Simulation summary

| Compound | Space group | Method | Result |
|---|---|---|---|
| Ta2TiN3 | P-62c | r²SCAN-L | unit cell volume (Z = 2) 133.5 Å³; volume per atom 11.13 Å³ |
| Ag2TaNbO6 | R-3 | SevenNet-0 (machine-learned potential) | unit cell volume (hexagonal axes) 377.1 Å³; number of atoms in the cell 30; volume per atom 12.57 Å³ |
| CsTaOBr3Cl | P1 | DFT (r2SCAN) | unit cell volume 207.9 Å³; number of formula units Z 1 |
| Gd3AlO | P-4m2 | SevenNet-0 (machine-learned potential) | unit cell volume (5 atoms) 110.9 Å³; volume per atom 22.19 Å³ |
| MnZnSe2 | P3m1 | AM05 | unit cell volume (Z = 1) 97.29 Å³; volume per atom 24.32 Å³ |
| Cs2TlPO4 | Imm2 | DFT (r2SCAN) | unit cell volume 342.8 Å³; number of atoms in the cell 16; volume per atom 21.42 Å³ |
| Ta2BN | Cmcm | DFT (r2SCAN) | unit cell volume (16 atoms) 174.4 Å³; volume per atom 10.90 Å³ |
| LaAl6 | Pm-3m | PET-MAD-S 1.6 (machine-learned potential) | unit cell volume 221.5 Å³; number of formula units Z 1 |
| CaPd2Al2 | I4/mmm | DFT (r2SCAN) | unit cell volume 191.9 Å³; number of atoms in the cell 10; volume per atom 19.19 Å³ |
| MgCuP | F-43m | DFT (r2SCAN) | unit cell volume (Z = 4) 194.8 Å³ |
| BaNi2(AsO4)2 | R-3 | DFT (r2SCAN) | unit cell volume (hexagonal axes) 502.7 Å³; number of formula units Z 3 |
| Si | P6122 | DFT (r2SCAN) | unit cell volume (6 atoms) 131.3 Å³ |
| Cs2PbI2Cl2 | I4/mmm | DFT (r2SCAN) | unit cell volume (14 atoms) 623.0 Å³ |
| Ti7CN6 | R-3m | GFN1-xTB (tight binding) | unit cell volume (hexagonal axes) 389.6 Å³; number of formula units Z 3 |
| Y3Mg2Ga | C2/m | hybrid DFT (HSE06) | unit cell volume (12 atoms) 307.7 Å³ |
| KLaO2 | R-3m | PET-OMat-S+D3(BJ) (machine-learned potential) | unit cell volume (hexagonal axes) 220.7 Å³; number of formula units Z 3 |